With DFT (r2SCAN), we obtain for Co₃Pt (Pmmn, #59) a shear modulus G of 97 GPa and a modulus of elasticity in tension of 255 GPa.
With hybrid DFT (HSE06), we obtain for TaNi6Tl (P4/mmm) a lowest optical phonon frequency at Γ (imaginary shown as negative) of 89.55 cm^-1.
With DFT (r2SCAN), we obtain for Ba₃Ag₂Au (Cmmm, #65) a wavelength of the dip in R(λ) of 630 nm and a reflectivity at the dip wavelength of 25 %.
With DFT (PBEsol), we obtain for Be₂Mg₂STe₃ (Pmm2, #25) an orientationally averaged effective hole mass (harmonic average) of 0.388 m_0, a GH of 19.41 GPa, a VRH Young's modulus of 51.78 GPa, a polycrystalline Poisson's ratio ν (Hill average) of 0.334 and a vL (polycrystal) of 4.391 km/s.